Calculated properties

Task: estimate the r²SCAN result for CaGa2Sb2O7 [R32].
Answer: elastic constant (C11) 122 GPa, elastic constant (C12) 76.5 GPa, elastic constant (C13) 20.4 GPa, elastic constant (C33) 96.2 GPa, elastic constant (C44) 14.3 GPa and elastic constant (C14) 4.9 GPa

Task: estimate the r²SCAN result for HfCoC [P6̄2m, no. 189].
Answer: field gradient Vzz (Hf) -2.57 ×10²¹ V/m², field gradient's asymmetry (Hf) 0.03, quadrupole coupling size (Hf) 209 MHz, highest NQR line (Hf) 44.8 MHz, field gradient Vzz (Co) -0.56 ×10²¹ V/m² and field gradient's asymmetry (Co) 0.00